Calculated properties

Na₂NbPO₆ (space group R32, No. 155) was studied in DFT-PBEsol, where its volume of the unit cell (hexagonal axes, Z = 3) equals 422.8 Å³ and its volume per atom equals 14.09 Å³. Within DFT-PBE, lanthanum arsenide (space group F4̄3m, No. 216) is found to have a unit-cell volume (8 atoms) of 315.9 Å³. Within r²SCAN+rVV10, CrSbS4 (space group C2/m) is found to have a cell volume V of 253.0 Å³, a number of atoms in the cell of 12 and a volume per atom of 21.08 Å³. Within DFT-PBE, ZnGePAs (space group R3m) is found to have a unit-cell volume (hexagonal axes, 12 atoms) of 267.3 Å³. Ru₁₀Ir₁₇ (space group F4̄3m, No. 216) was studied in DFT-PBEsol, where its cell volume V (Z = 4) equals 1489 Å³ and its volume per atom equals 13.79 Å³. Within r²SCAN+rVV10, Ca₂HfTe₄ (space group Cmmm, No. 65) is found to have a volume of the unit cell (Z = 2) of 476.3 Å³ and a volume per atom of 34.02 Å³. Pd2Ni (space group I4/mmm) was studied in MEAM (force field), where its conventional cell volume (6 atoms) equals 81.88 Å³. Within PET-MAD-S 1.6+D3(BJ) (machine-learned potential), Ga₅Al₂P₂As₅ (space group R3m, No. 160) is found to have a volume of the unit cell (hexagonal axes) of 913.6 Å³, a number of formula units Z of 3 and a volume per atom of 21.75 Å³. CdBrCl (space group I4/m, No. 87) was studied in r²SCAN+rVV10, where its cell volume V equals 714.2 Å³ and its number of formula units Z equals 8. HfZrS4 (space group P2/m) was studied in PET-MAD-S 1.6+D3(BJ) (machine-learned potential), where its unit cell volume equals 135.3 Å³, its number of formula units Z equals 1 and its volume per atom equals 22.55 Å³. KAgZrSe₃ (space group P2₁/m, No. 11) was studied in r²SCAN+rVV10, where its cell volume V equals 305.4 Å³ and its number of atoms in the cell equals 12. Within HISS, In₃AlN₂P₂ (space group Amm2, No. 38) is found to have a volume of the conventional unit cell (16 atoms) of 292.9 Å³ and a volume per atom of 18.31 Å³.